Calculated properties

Task: estimate the r2SCAN+rVV10 result for rhombohedral Ti₈C₅ (01-12) on top of cubic TaN (100).
Answer: work of separation 4.90 J/m², shortest distance across 2.06 Å and contact potential 1.01 eV

Task: estimate the HSE result for tetragonal MgAg₂SiTe₄ (space group I-42m) (-3% equibiaxial strain in (100)).
Answer: computed smallest direct gap 1.340 eV, energy relative to the unstrained cell 7.933 meV/atom and mean in-plane stress, positive in tension -1.360 GPa

Q: What does r2SCAN+U give for monoclinic Cs₂RbNpCl₆ (space group P2₁/c)?
A: The energy above hull is 9 meV/atom and the density is 3.48 g/cm³.

Task: estimate the Boltzmann equation in r2SCAN+rVV10 result for trigonal TeSe₂ (space group P-3m1).
Answer: mean width of the phonons, as a share of their frequency, at 300 K by the Boltzmann equation in r2SCAN 8.32 %